Computed values

Compound, Space group, Theory, Result
AuAlS2, P42/m, PET-OMat-S (machine-learned potential), unit cell volume 234.9 Å³; number of atoms in the cell 8
Mo2PtCo, Pmm2, EAM (force field), unit cell volume (Z = 1) 59.34 Å³
CdZnTe2, P3m1, DFT (PBEsol), unit cell volume 372.9 Å³; number of formula units Z 3
Sr4TiCoO8, Cmmm, PET-OMat-S (machine-learned potential), unit cell volume 374.4 Å³; number of formula units Z 2
YNi2Ge2, P4/nmm, PET-OMat-S (machine-learned potential), unit cell volume 160.5 Å³; number of atoms in the cell 10
Hf2ZrZn, P4/mmm, DFT (r2SCAN), unit cell volume 81.80 Å³; number of atoms in the cell 4
epsilon-Ti2N, P42/mnm, DFT (r2SCAN), unit cell volume 73.62 Å³; number of atoms in the cell 6
SrAl2C2, P-3m1, r2SCAN+SOC, unit cell volume 70.60 Å³; number of formula units Z 1
AgCuO2, Pmmm, MACE-MPA-0 (machine-learned potential), unit cell volume (4 atoms) 53.13 Å³
Fe23O32, Cm, r2SCAN+U, unit cell volume 1203 Å³; number of formula units Z 2
ordered Ge0.25Si0.75, Pmn21, DFT (LDA), unit cell volume (8 atoms) 160.5 Å³
body-centered cubic Ni, -, DFT (PBE), unit cell volume 21.94 Å³; number of atoms in the cell 2
Cd2Hg2ZnS5, Cm, vdW-DF2, unit cell volume (20 atoms) 544.6 Å³
Mn3BSb, Pm-3m, DFT (r2SCAN), unit cell volume 74.10 Å³; number of formula units Z 1
AgSnF8, P2/c, DFT (r2SCAN), unit cell volume 279.0 Å³; number of atoms in the cell 20
NaBaIn2GaP4, P-42m, PET-MAD-S 1.6 (machine-learned potential), unit cell volume 249.6 Å³; number of formula units Z 1